Simulation summary

## Ta2RuAu (space group I4/mmm)
DFT (r2SCAN) results
nearest-neighbour Ta–Au distance: 2.84 Å
nearest-neighbour Ta–Ru distance: 2.84 Å

## Cs2Mg(SCN)4·2H2O (space group C2/c)
r2SCAN+rVV10 results
stiffness matrix element C46: 2.7 GPa

## Ce2Ru2Sn (space group Cmmm)
DFT (r2SCAN) results
Re(ε) at 633 nm: 1.4
imaginary relative permittivity (2nk) at 633 nm: 33

## CsLiPaS3 (space group Cmcm)
r2SCAN+rVV10 results
electron DOS effective mass: 12 m_e
electron effective density of states (Nc) at 300 K: 1.1e+21 cm⁻³
splitting between the lowest CB and the next like-spin CB: 0.00 eV
hole DOS mass mdh: 25 m_e
NV (300 K): 3.1e+21 cm⁻³
energy offset ΔE to the next same-spin valence band: 0.00 eV

## Ca4Te3I2 (space group C2/m)
r2SCAN+rVV10 results
V/N: 35 Å³ per atom

## Cs2NaNdBr6 (space group Fm-3m)
r2SCAN+rVV10 results
remark: 4f levels left out
ΔE_hull: 9 meV/atom
ρ_calc: 4.12 g cm⁻³

## Pd4Cu3Al2 (110) surface (space group I4/mmm)
DFT (r2SCAN) results
surface energy per unit area: 1.5 J m⁻²

## ZrOS (110) (P213) with a ZrN (100) (Fm-3m) overlayer
r2SCAN+rVV10 with HSE06 band edges results
remark: this method failed a lab check: a barrier's change between two metals on one substrate
ΦBn: 0.51 eV
ΦBp: 2.97 eV